Simulation summary

AgInO(AsO4) (space group P212121)
functional: r²SCAN+rVV10
cell volume: 428.2 Å³
number of formula units Z: 4

Ag2SnSeS2 (space group Cmc21)
functional: r²SCAN+rVV10
cell volume V (24 atoms): 602.9 Å³
volume per atom: 25.12 Å³

Zr₃NbP₈ (space group Pm, no. 6)
functional: r2SCAN
unit cell volume (Z = 1): 196.6 Å³

Na₃Ag₃Zn₂NiO₆ (space group P31m, no. 157)
functional: r2SCAN
conventional cell volume: 198.6 Å³
number of atoms in the cell: 15

SnPb₅O₈ (space group P1̄, no. 2)
functional: rev-vdW-DF2
volume of the conventional unit cell: 254.6 Å³
number of atoms in the cell: 14

WMoO6 (space group R3)
functional: r²SCAN+U
unit cell volume (hexagonal axes, 24 atoms): 321.8 Å³
volume per atom: 13.41 Å³

Co₂Cu₃ (space group C2/m, no. 12)
functional: SevenNet-0 (machine-learned potential)
cell volume V (Z = 2): 112.9 Å³

epsilon-VO(PO4) (space group Cc)
functional: r2SCAN
volume of the conventional unit cell: 327.0 Å³
number of formula units Z: 4

MnPdAu (space group I4mm, no. 107)
functional: r2SCAN
conventional cell volume: 95.22 Å³
number of atoms in the cell: 6

Rb₂AuF (space group Cmcm, no. 63)
functional: r2SCAN
unit-cell volume: 482.3 Å³
number of atoms in the cell: 16

TiGa₃ (space group Pm3̄m, no. 221)
functional: PET-OMat-S (machine-learned potential)
cell volume (4 atoms): 64.03 Å³
volume per atom: 16.01 Å³

SnMgO₂ (space group P2₁/m, no. 11)
functional: r²SCAN+D3(BJ)
volume of the conventional unit cell: 124.7 Å³
number of formula units Z: 2

BaCuFeF7 (space group C2)
functional: r²SCAN+U
conventional cell volume: 525.2 Å³
number of formula units Z: 4

LuPtAs (space group F-43m)
functional: r2SCAN
conventional cell volume: 249.4 Å³
number of atoms in the cell: 12
volume per atom: 20.78 Å³

YPd₂Sb (space group Fm3̄m, no. 225)
functional: r2SCAN
unit cell volume: 310.7 Å³
number of atoms in the cell: 16
volume per atom: 19.42 Å³

CdPbSe₂ (space group Pmc2₁, no. 26)
functional: SG4
unit cell volume (Z = 2): 251.9 Å³
volume per atom: 31.49 Å³